Computed values

NbCrC2 [P4/mmm] by DFT-r2SCAN -> ρ 6.734 g/cm³, mean NN distance 2.165 Å, average bond length from Nb to its 6 closest atoms 2.184 Å, average bond length from Cr to its 6 closest atoms 2.184 Å
Fr2KScBr2Cl4 [I4/mmm] by DFT-r2SCAN -> ρ 3.954 g/cm³, mean NN distance 2.855 Å, a-axis length 7.772 Å, cell length c 11.56 Å, mean distance between the potassium site and the 6 closest atoms 3.046 Å
Rb15Ag8Tb8CuCl48 [Fmm2] by DFT-PBEsol -> ρ 3.69 g/cm³, formation energy with respect to competing phases 35 meV atom⁻¹
ZnGa2SiO6 [P4/nmm] by DFT-r2SCAN -> ρ 4.25 g/cm³, formation energy with respect to competing phases 224 meV atom⁻¹, cohesion energy 4.98 eV/atom
antiperovskite Ti3InN by DFT-PBEsol -> ρ 6.33 g/cm³, DOS at the Fermi level 0.92 per eV per atom [expt.: density = 6.15 g/cm³ (cubic, X-ray density)]
Hf0.55Al0.23Zr0.22O1.62N0.18 glass by r²SCAN+rVV10 (remark: a learned potential made the glass) -> mass density 7.510 g/cm³, elastic modulus (E) 150.625 GPa, average cation coordination 5.903, mean bond length ⟨d⟩ 2.068 Å, energy of formation -3.378 eV/atom
Si0.64Al0.36O1.46N0.24 glass by r²SCAN+rVV10 (remark: a learned potential made the glass) -> mass density 2.633 g/cm³, elastic modulus (E) 112 GPa, average cation coordination 4.10, mean bond length ⟨d⟩ 1.703 Å, energy of formation -2.70 eV/atom
Rb2AgI [P4/mmm] by r²SCAN+rVV10 -> ρ 3.55 g/cm³, formation energy with respect to competing phases 154 meV atom⁻¹, cohesion energy 2.27 eV/atom